First-principles data

When RbNaZn2Br6 (C2/c) is calculated with r2SCAN+rVV10, the hole effective mass mh* at 7° from [100] is 5.0 m₀, the hole eff. mass (7° from ab-plane normal) is 16 m₀ and the hole effective mass along b is 26 m₀.